NaNdS2 (R-3m) by DFT-r2SCAN -> cV(298 K) 0.405 J g⁻¹ K⁻¹